crystal  space group  system  theory  remark  result
NiFe5(PO4)6  P1  -  r²SCAN+U  -  E_hull 71 meV per atom; mass per unit volume 3.54 g cm⁻³
AgCuGa2Te2Se2  No. 5  -  r²SCAN+rVV10  -  pressure derivative of the band gap 55.3 meV/GPa; computed band gap volume deformation potential -3.26 eV; computed rate of change of the minimum vertical gap with the natural logarithm of volume -3.26 eV; bulk modulus B 58.9 GPa
Bi8Te9  R-3m  at 300 K  r²SCAN+rVV10  -  median phonon mean free path for heat conduction 19 nm; median velocity of the phonons responsible for heat conduction 1.1 km s⁻¹; median relaxation time τ of the heat carriers 16 ps
ordered Hf0.5Zr0.5Bi2  No. 10  -  r²SCAN+rVV10  -  formation energy -0.15 eV atom⁻¹
β-gallium(III) oxide  No. 12  calcium-hafnium pair (Ca_Ga–Hf_Ga)  PBE0  -  (0/+1) CTL above the VBM 0.88 eV
Y2ZrO3  I4/mmm  -  HSE06  doubtful  density of electronic states g(E) within roughly 0.2 eV on either side of the Fermi level 0.206 states/eV per atom
NaMgPuCl6  P-31c  -  r²SCAN+U  -  ⟨V_Bader⟩(Na) 9.9 Å^3; ⟨V_Bader⟩(Mg) 5.5 Å^3; ⟨V_Bader⟩(Pu) 20.6 Å^3; ⟨V_Bader⟩(Cl) 33.7 Å^3
Ca4Ir6O19  No. 197  -  r2SCAN  -  daylight transmittance at a film thickness of 10 nm 82 %; plasmonic figure of merit −ε′/ε″ at 633 nm 0.00; 633 nm reflectivity 15 %; reflectance difference between polarizations at 633 nm 0 points; mean interband contribution to Im ε between 800 and 2500 nm 20.8; spectrally averaged (700–1350 nm) volume-normalised absorption of a small nanosphere in water 19.5 μm² per μm³